Simulation summary

crystal & lab value & method & remark & result \\
\hline
AuPb2 on 3C-SiC(001) & - & r²SCAN with HSE06 band edges & this method failed its lab check & E$_c$ − E$_F$ at the interface 0.44 eV; E$_F$ − E$_v$ at the interface 1.79 eV \\
tetragonal Sr$_3$Ti$_2$O$_7$(001) with a cubic Laves phase NdMg$_2$(100) overlayer & - & r²SCAN+rVV10 with HSE06 band edges & this method failed a lab check: a barrier's change between two metals on one substrate; 4f levels left out & E$_c$ − E$_F$ at the interface 0.06 eV; E$_F$ − E$_v$ at the interface 3.39 eV \\
monolayer MoS2 on Au(110) & - & r²SCAN+rVV10 with HSE06 band edges & this method failed a lab check: a barrier's change between two contacts, against spectra & E$_c$ − E$_F$ at the interface 0.48 eV; E$_F$ − E$_v$ at the interface 1.597 eV \\
cubic BaF$_2$(110) with a cubic TiN(100) overlayer & - & r²SCAN+rVV10 with HSE06 band edges & this method failed a lab check: a barrier's change between two metals on one substrate & E$_c$ − E$_F$ at the interface 1.59 eV; E$_F$ − E$_v$ at the interface 7.25 eV \\
a-Hf$_{0.8}$Al$_{0.2}$O$_{1.9}$ deposited on 4H-SiC & - & r²SCAN with hybrid band edges & a learned potential made the glass; this method failed a lab check: barrier for electrons & electron tunneling barrier 1.082 eV \\
Au(111) contact to ML ZrNCl & - & r²SCAN+rVV10 with HSE06 band edges & this method failed a lab check: a barrier's change between two contacts, against spectra & E$_c$ − E$_F$ at the interface 0.318 eV; E$_F$ − E$_v$ at the interface 2.564 eV \\
WC deposited on 6H-SiC(000$\bar{1}$) & WC on SiC (6H): Schottky barrier for electrons 0.79 eV (n-type, contact deposited at 900 C), Schottky barrier for holes 1.81 eV (p-type, contact deposited at 900 C) & r²SCAN with HSE06 band edges & this method failed its lab check & E$_c$ − E$_F$ at the interface 0.66 eV; E$_F$ − E$_v$ at the interface 2.25 eV \\
WN deposited on InAs(110) & - & r²SCAN with HSE06 band edges & this method failed its lab check & E$_c$ − E$_F$ at the interface -0.62 eV; E$_F$ − E$_v$ at the interface 0.87 eV \\